DFT results

La$_{3}$Sb (Pm-3m)
functional: r²SCAN
total magnetization: 0.00 μB per formula unit

LiCaAl2Si2 (P63/mmc)
functional: GGA-PBEsol
total magnetization per formula unit: 0.00 Bohr magnetons

Co$_{4}$Ir$_{3}$ (P-1)
functional: GGA-PBEsol
total magnetic moment per formula unit: 4.29 μB

Sn$_{2}$IrGe (Cmce)
functional: r²SCAN
total spin moment: 0.00 μB per formula unit

Co$_{5}$Ir (P-62m)
functional: r²SCAN
net magnetic moment: 9.79 μB per formula unit

Fr2Au (P-3m1)
functional: r2SCAN+rVV10
total spin moment per formula unit: 0.00 μB

MnTe (Fm-3m)
functional: HSEsol
remark: not the ground state
total magnetic moment: 4.91 μB per formula unit

AlZrSc$_{2}$ (I4/mmm)
functional: GGA-PBE
magnetic moment: 0.00 μB/formula unit

Al$_{2}$TeSe$_{2}$ (Imm2)
functional: HSE06+D3
net magnetic moment: 0.00 μB per formula unit

zinc-blende copper(I) chloride
functional: r2SCAN+rVV10
total spin moment: 0.00 μB/formula unit

CoReB (P-62m)
functional: r²SCAN
magnetic moment: 1.40 μB/formula unit

ScAg2Ga (Fm-3m)
functional: r²SCAN
magnetic moment per formula unit: 0.00 μB

YMnAl (P4/nmm)
functional: GGA-PBEsol
remark: other calculations of this phase find no net moment
net moment: 2.36 μB/formula unit

double perovskite strontium nickel molybdate (I4/m)
functional: GGA-PBE
remark: not the ground state
total spin moment: 2.0 μB/formula unit

ZnCuIrFe (F-43m)
functional: DFT-LDA
remark: another spin order may be lower
total magnetic moment: 3.05 μB per formula unit

GaFeCr$_{2}$N (P4/mmm)
functional: PBEsol+SOC
remark: other calculations of this phase find no net moment
magnetic moment per formula unit: 3.42 μB

AlMgLiAs$_{2}$ (P3m1)
functional: r²SCAN
magnetic moment: 0.00 μB per formula unit

ThPt6B3 (P-6m2)
functional: r²SCAN
magnetic moment: 0.00 μB per formula unit

MnRhSe$_{4}$ (P2/m)
functional: HSE
remark: other calculations of this phase find no net moment
total spin moment: 2.55 μB/formula unit

PrAlO$_{3}$ (praseodymium aluminate) (R-3c)
functional: DFT-LDA
remark: other calculations of this phase find no net moment
magnetic moment per formula unit: 2.0 μB

CsPbF$_{3}$ (cesium lead fluoride) (R-3c)
functional: r2SCAN+rVV10
magnetic moment: 0.00 μB/formula unit

Ru$_{2}$PS$_{3}$ (P2$_{1}$)
functional: GGA-PBEsol
total spin moment: 0.00 μB/formula unit

SnSc$_{4}$GeN (Cmcm)
functional: r²SCAN
magnetic moment: 0.70 μB/formula unit

CoC4N2H4Br2 (Cmmm)
functional: SCAN+rVV10
remark: another spin order may be lower
total spin moment: 3.00 μB/formula unit